Q: What does r²SCAN+rVV10 give for ZnO(0001)A [P6_3mc] on a GaS(0001) [P6_3/mmc] substrate, lattice match 2?
A: The work of separation is 0.591 J/m^2 and the d_min (film–substrate) is 1.94 Å.

Q: What does r²SCAN+rVV10 give for the anatase-structured TiO2(001)/Rh(001) interface (remark: this method failed a lab check: a work of adhesion's change between two substrates)?
A: The work of separation is 1.81 J/m^2, the metal–substrate work of adhesion Wa (not exceeding 2σ_metal) is 1.81 J/m^2 and the Young contact angle θY is 114 °.

Task: estimate the r²SCAN+rVV10 result for PtAl(110) [P2_13] on a Ba2BiSbO6(11-20) [R-3] substrate (remark: this method failed a lab check: work of separation).
Answer: work of separation 2.14 J/m^2

Q: What does r²SCAN+rVV10 give for the TaC(001)/Pd(001) interface (remark: this method failed its lab check)?
A: The work of separation is 3.39 J/m^2, the metal–substrate work of adhesion Wa (not exceeding 2σ_metal) is 3.39 J/m^2 and the Young contact angle θY is 52 °.

Task: estimate the r²SCAN+rVV10 result for Rh(100) [Fm-3m] on a VIr3(100) [Pm-3m] substrate, lattice match 3.
Answer: work of separation 7.35 J/m^2, d_min (film–substrate) 2.63 Å and ΔΦ (Rh relative to VIr3) -0.0944 eV

Q: What does r²SCAN+rVV10 give for Ba3Nb2O8(01-12) [R-3m] on an InTaO4(11-1) [P2/c] substrate?
A: The work of separation is 1.12 J/m^2, the d_min (film–substrate) is 2.07 Å and the interface dipole (ID) is -1.66 eV.

Task: estimate the r²SCAN+rVV10 result for Ge2Sb2Te5(0001) [P-3m1] on a VFeSb(110) [F-43m] substrate.
Answer: work of separation 1.18 J/m^2, d_min (film–substrate) 2.47 Å and interface dipole (ID) 0.269 eV

Q: What does r²SCAN+rVV10 give for Cu(110) [Fm-3m] on a Cu3Sn(100) [Pmmn] substrate?
A: The work of separation is 2.71 J/m^2, the d_min (film–substrate) is 2.41 Å and the ΔΦ (Cu relative to Cu3Sn) is -0.157 eV.

Q: What does r²SCAN+rVV10 give for the Sn-terminated CaSnO3(010)/Cu(001) interface (remark: this method failed a lab check: a work of adhesion's change between two substrates)?
A: The work of separation is 1.71 J/m^2, the metal–substrate work of adhesion Wa (not exceeding 2σ_metal) is 1.71 J/m^2 and the Young contact angle θY is 99 °.

Task: estimate the r²SCAN+rVV10 result for Au(001) on Ti-ended Ti3SiC2(0001) (312 MAX structure).
Answer: work of separation 4.25 J/m^2, metal–substrate work of adhesion Wa (not exceeding 2σ_metal) 2.79 J/m^2, Young contact angle θY 0 ° and interfacial distance 2.09 Å

Q: What does r²SCAN+rVV10 give for CdP2(110) [Pna2_1] on a CuGaS2(101) [I-42d] substrate?
A: The work of separation is 1.08 J/m^2, the d_min (film–substrate) is 2.27 Å and the interface dipole (ID) is -0.51 eV.

Q: What does r²SCAN+rVV10 give for InPO4(112) [Cmcm] on an AlP(110) [F-43m] substrate?
A: The work of separation is 1.17 J/m^2, the d_min (film–substrate) is 1.71 Å and the interface dipole (ID) is 0.42 eV.

Task: estimate the r²SCAN+rVV10 result for KBr(100) [Fm-3m] on a SrN6(001) [Fddd] substrate.
Answer: work of separation 0.207 J/m^2, d_min (film–substrate) 2.80 Å and interface dipole (ID) -0.857 eV

Q: What does r²SCAN+rVV10 give for P42/mnm MgF2(100) on R-3m Bi2Te3(0001)?
A: The work of separation is 0.168 J/m^2, the d_min (film–substrate) is 3.19 Å and the interface dipole (ID) is -0.0177 eV.

Q: What does r²SCAN+rVV10 give for P63/mmc C(0001) on R-3m Ba3Nb2O8(0001) (remark: this method failed a lab check: work of separation)?
A: The work of separation is 0.324 J/m^2.

Task: estimate the r²SCAN+rVV10 result for Ni3Sn4(001) [C2/m] on a Mg3P2(100) [Ia-3] substrate (remark: this method failed a lab check: work of separation).
Answer: work of separation 1.42 J/m^2